Simulation summary

r²SCAN run on Pt2CuGa (I4/mmm, tetragonal) finished: V/N = 13.9 Å³/atom
r²SCAN run on Fe2Ni3Pt2 (C2/m, monoclinic) (remark: metallic, and in good metals electrons carry most of the heat) finished: B/G ratio = 3.03, vl = 4.87 km/s, transverse wave speed cT = 2.33 km/s, average sound velocity = 2.62 km/s, θ_Debye = 336 K, κph,min = 0.98 W/m-K
HSE06+D3 run on CH3Cl (Cmc2_1, orthorhombic), at 3 GPa finished: lowest zone-centre optic mode frequency (negative when imaginary) = 96.78 1/cm
r²SCAN run on SrCa2IrO6 (P21/c) finished: formation energy per atom = -2.29 eV atom⁻¹
HSE run on Ba2CaAu (R3m), Rb substituting for Ba (12-fold site), 7.14% Rb finished: density of states within about 0.4 eV of the Fermi energy = 0.926 states/eV per atom
r2SCAN+rVV10 run on C9H8N2S5 (P-1, triclinic) finished: mean Bader charge on carbon atoms = 0.11 e, mean Bader charge on hydrogen atoms = 0.10 e, mean Bader charge on nitrogen atoms = -1.32 e, mean Bader charge on sulfur atoms = 0.17 e
r²SCAN run on SrLaIr4Ge4 (P4/mmm) finished: formation energy per atom = -0.78 eV atom⁻¹
r2SCAN + SOC run on Zr3Fe8Ga (R3m) finished: net spin magnetization = 1.03 T